monoclinic Y3CoAl intermetallic (space group C2/m) was studied in DFT (r2SCAN), where its antiferromagnetic ordering temperature equals 137 K, its magnetic transition temperature (MFA) equals 319 K, its Curie-Weiss temperature θCW equals 247 K and its bandwidth of the spin-wave dispersion equals 239 meV. Within r²SCAN+U, orthorhombic lithium cobalt fluoride Li4CoF7 (space group Imm2) is found to have an antiferromagnetic ordering temperature of 1.3 K, a magnetic transition temperature (MFA) of 3.5 K, a Curie-Weiss temperature θCW of -9.6 K, a bandwidth of the spin-wave dispersion of 0.84 meV, a maximum spin-wave velocity of 0.52 km/s and a slowest magnon speed of 0.01 km/s. Within r²SCAN+U+rVV10, CoGa2I8 (space group C2/m) is found to have an antiferromagnetic ordering temperature of 2.1 K, a magnetic transition temperature (MFA) of 3.1 K, a Curie-Weiss temperature θCW of -4.0 K and a bandwidth of the spin-wave dispersion of 0.62 meV. Within r²SCAN+U, monoclinic VSF3 (space group P21/c) is found to have an antiferromagnetic ordering temperature of 22 K, a magnetic transition temperature (MFA) of 63 K, a Curie-Weiss temperature θCW of -55 K, a bandwidth of the spin-wave dispersion of 15 meV, a maximum spin-wave velocity of 6.7 km/s and a slowest magnon speed of 2.6 km/s. triclinic bismuth iron gallium oxide Bi2FeGaO6 (space group P1) was studied in DFT (r2SCAN), where its antiferromagnetic ordering temperature equals 136 K, its magnetic transition temperature (MFA) equals 409 K, its Curie-Weiss temperature θCW equals -419 K, its bandwidth of the spin-wave dispersion equals 44 meV, its maximum spin-wave velocity equals 24 km/s and its slowest magnon speed equals 6.5 km/s. tetragonal MoCo2Ru intermetallic (space group P4/mmm) was studied in DFT (r2SCAN) (remark: With all its spins parallel, the crystal lies 36 meV per spin above this order in r2SCAN, which is far less than in the model. So its spins don't follow the model, and none of these values can be relied on), where its antiferromagnetic ordering temperature equals 204 K, its magnetic transition temperature (MFA) equals 353 K, its Curie-Weiss temperature θCW equals -922 K, its bandwidth of the spin-wave dispersion equals 192 meV, its maximum spin-wave velocity equals 50 km/s and its slowest magnon speed equals 13 km/s. Within DFT (r2SCAN), BiAlRuO6 (space group P42nm) is found to have an antiferromagnetic ordering temperature of 65 K, a magnetic transition temperature (MFA) of 90 K, a Curie-Weiss temperature θCW of -44 K, a bandwidth of the spin-wave dispersion of 39 meV, a maximum spin-wave velocity of 13 km/s and a slowest magnon speed of 6.1 km/s. triclinic Cu3(P2O7)2 (space group P-1) was studied in DFT (r2SCAN), where its antiferromagnetic ordering temperature equals 69 K, its magnetic transition temperature (MFA) equals 135 K, its Curie-Weiss temperature θCW equals -36 K, its bandwidth of the spin-wave dispersion equals 88 meV, its maximum spin-wave velocity equals 12 km/s and its slowest magnon speed equals 5.5 km/s.